Simulation summary

Task: estimate the HSE06+BSE result for scheelite ZrGeO4 (applied [100]–[001] shear of +2.25%).
Answer: ground-state direct-exciton binding energy 0.493 eV, photon energy of the first optically allowed exciton resonance 5.453 eV and refractive index at λ = 589 nm from the Bethe–Salpeter equation 2.187

Task: estimate the HSE06 result for Al on Si's site in Os2Si3 [Pbcn] (site 8d at 0.18 0.06 0.59).
Answer: charge-state transition level (0/-) referenced to the VBM 0.00 eV and charge-state transition level (0/-) under the CBM 1.42 eV

Q: What does r²SCAN give for CaAl2Ge2O8 [P-3]?
A: The modulus of rigidity (G) is 42 GPa and the E is 111 GPa.

Task: estimate the SCAN+rVV10 result for B3P2As(11-20) [P3m1] (6.5 Å thick film) (remark: doubtful: it includes the strain energy of another functional's geometry).
Answer: E_surf 2.03 J m⁻²

Q: What does PBEsol give for the (110) surface of CrIr5 [Amm2] (5.7 Å film) (remark: doubtful)?
A: The magnetic moment is 0.07 μ_B/atom.

Q: What does r²SCAN give for Ba8SrCa2 [C2/m]?
A: The resistivity–mean free path product along the worst axis is 124 ×10⁻¹⁶ Ω m² and the transport spin polarization is 12 %.

Q: What does r²SCAN give for CaPtCd [Pnma]?
A: The resistivity–mean free path product along the worst axis is 19.5 ×10⁻¹⁶ Ω m².

Task: estimate the r2SCAN+rVV10 result for C7H5CuN3O2 [Pnma].
Answer: highest phonon frequency ω_max 3209 cm^-1, DOS-weighted average phonon frequency ωav 975 cm^-1, ΘD from the first moment of the phonon DOS 1870 K, max. phononic bandgap width 1018 cm^-1, zero-point energy correction 181.3 meV atom⁻¹ and constant-volume specific heat capacity at 298 K 0.865 kJ/(kg K)

Q: What does HSE06 give for a Ti-on-Si substitution in cubic Si3N4 (Wyckoff site 8a, x = 0.12, y = 0.12, z = 0.12)?
A: The charge-state transition level (0/-) referenced to the VBM is 3.88 eV and the charge-state transition level (0/-) under the CBM is 0.87 eV.

Q: What does r²SCAN give for Ge3(PO4)F3(1-11) [P1] (terminated by F (out of OF) over O, from the bulk band edges)?
A: The surface electron affinity χ is 2.94 eV.

Q: What does r2SCAN+rVV10 give for Pd(001) on SrSnO3(001) (remark: this method failed a lab check: a work of adhesion's change between two substrates)?
A: The interfacial work of separation is 1.71 J m⁻², the work of adhesion (capped at twice the metal surface energy) is 1.71 J m⁻² and the contact angle is 101 deg.

Task: estimate the r²SCAN result for Sc6SbAs2Se3 [C2/m].
Answer: ⟨dNN⟩ (Sb site, 6-fold coordination) 2.850 Å